We ran r2SCAN+SOC on Hf(BH4)4 [P-43m] and found that its valence spin splitting is 0.00 meV and its conduction spin splitting is 0.00 meV.